DFT results

| formula | symmetry | case | theory | remark | result |
|---|---|---|---|---|---|
| trigonal TiTe$_{2}$(0001)/tetragonal InGaSb$_{2}$(100) [zincblende (110)] interface | - | - | r2SCAN+rVV10 | this method failed a lab check: work of separation | work of separation 0.25 J/m^2 |
| AuCu3-type YTl$_{3}$ | - | dilute limit of As doping | r2SCAN | it replaces Tl; with a chemical potential of -0.07 eV for the replaced atom | enthalpy of solution from the pure element -0.66 eV |
| Cu2CdGeSeS3 | Cm | - | r2SCAN | - | single-crystal elastic constant C44 38.9 GPa; single-crystal elastic constant C55 38.4 GPa; single-crystal elastic constant C66 17.4 GPa; single-crystal elastic constant C15 -0.9 GPa; single-crystal elastic constant C25 0.5 GPa; single-crystal elastic constant C35 -0.3 GPa |
| orthorhombic Cs$_{2}$Se$_{3}$(010)/zinc-blende BeTe(100) interface | - | - | r2SCAN+rVV10 with HSE06 band edges | - | ΔE$_{v}$ (Cs$_{2}$Se$_{3}$ relative to BeTe) -0.09 eV; ΔE$_{c}$ (Cs$_{2}$Se$_{3}$ relative to BeTe) -0.84 eV |